DFT results

[r²SCAN with HSE06 band edges] Dy2ZnS4 (Pnma), Ni on Zn's site, in the growth that favours it most: energy of formation for net charge +4 with the electron chemical potential at the VBM = 0.62 eV, energy of formation for net charge +3 with the electron chemical potential at the VBM = 0.25 eV, energy of formation for net charge +2 with the electron chemical potential at the VBM = 0.21 eV, energy of formation for net charge +1 with the electron chemical potential at the VBM = -0.24 eV, energy of formation for net charge 0 with the electron chemical potential at the VBM = 0.34 eV, energy of formation for net charge -1 with the electron chemical potential at the VBM = 2.39 eV
[r²SCAN with HSE06 band edges] monoclinic Cu2Al2SeS3 (C2), Nd atom occupying a Cu lattice site, at the allowed chemical potentials that minimize its formation energy: energy of formation for net charge +2 with the electron chemical potential at the VBM = 0.67 eV, energy of formation for net charge +1 with the electron chemical potential at the VBM = 2.24 eV, energy of formation for net charge 0 with the electron chemical potential at the VBM = 4.20 eV, energy of formation for net charge -1 with the electron chemical potential at the VBM = 6.97 eV, energy of formation for net charge -2 with the electron chemical potential at the VBM = 9.88 eV, energy of formation for net charge -3 with the electron chemical potential at the VBM = 13.17 eV
[r²SCAN with HSE06 band edges] InO (I4/mmm), point defect S_O, at the allowed chemical potentials that minimize its formation energy: energy of formation for net charge +1 with the electron chemical potential at the VBM = 1.75 eV, energy of formation for net charge 0 with the electron chemical potential at the VBM = 1.65 eV
[r²SCAN+rVV10 with HSE06 band edges] CuGa2AsTe2 (I-4m2), vanadium substituting for copper, at the allowed chemical potentials that minimize its formation energy (remark: further charges may be stable): energy of formation for net charge +2 with the electron chemical potential at the VBM = 1.10 eV, energy of formation for net charge +1 with the electron chemical potential at the VBM = 1.01 eV
[r²SCAN with HSE06 band edges] AgCuIn2S4 (I-42m), point defect Sn_In, at the allowed chemical potentials that minimize its formation energy (remark: further charges may be stable): energy of formation for net charge +1 with the electron chemical potential at the VBM = -0.30 eV
[r²SCAN with HSE06 band edges] La3AlO6 (Cmc21), point defect La_i, at the allowed chemical potentials that minimize its formation energy: energy of formation for net charge +3 with the electron chemical potential at the VBM = -7.44 eV, energy of formation for net charge +2 with the electron chemical potential at the VBM = -3.26 eV, energy of formation for net charge +1 with the electron chemical potential at the VBM = 1.32 eV, energy of formation for net charge 0 with the electron chemical potential at the VBM = 6.09 eV, energy of formation for net charge -1 with the electron chemical potential at the VBM = 11.59 eV
[r²SCAN+rVV10 with HSE06 band edges] WSeS (P-3m1), point defect V_S, at the allowed chemical potentials that minimize its formation energy: energy of formation for net charge 0 with the electron chemical potential at the VBM = 2.22 eV, energy of formation for net charge -1 with the electron chemical potential at the VBM = 3.39 eV
[r²SCAN with HSE06 band edges] Mg2B2O5 (P-1), point defect N_O, Wyckoff position 2i (0.06, 0.86, 0.3), at the chemical potential limit that most favours the defect: energy of formation for net charge 0 with the electron chemical potential at the VBM = 2.39 eV, energy of formation for net charge -1 with the electron chemical potential at the VBM = 5.17 eV
[r²SCAN with HSE06 band edges] Sr6Y2Al4O15 (C2), point defect F_O, Wyckoff position 4c at (0.07, 0.61, 0.69), growth conditions giving the defect its lowest formation energy (remark: further charges may be stable): energy of formation for net charge +1 with the electron chemical potential at the VBM = -3.77 eV, energy of formation for net charge -1 with the electron chemical potential at the VBM = 6.42 eV
[r²SCAN with HSE06 band edges] cubic Y2O3, point defect S_O, at the allowed chemical potentials that minimize its formation energy (remark: further charges may be stable): energy of formation for net charge +4 with the electron chemical potential at the VBM = -3.06 eV, energy of formation for net charge +3 with the electron chemical potential at the VBM = -1.47 eV, energy of formation for net charge +2 with the electron chemical potential at the VBM = -1.20 eV, energy of formation for net charge 0 with the electron chemical potential at the VBM = 2.15 eV
[r²SCAN with HSE06 band edges] Zn2Si2As3P (C2), O on As's site, site 2a at 0 0.27 0, in the growth that favours it most: energy of formation for net charge +1 with the electron chemical potential at the VBM = 1.38 eV, energy of formation for net charge 0 with the electron chemical potential at the VBM = 3.07 eV, energy of formation for net charge -1 with the electron chemical potential at the VBM = 3.73 eV
[r²SCAN with HSE06 band edges] α-YSF (P4/nmm), S on F's site, in the growth that favours it most (remark: further charges may be stable): energy of formation for net charge +1 with the electron chemical potential at the VBM = 1.00 eV, energy of formation for net charge -1 with the electron chemical potential at the VBM = 2.94 eV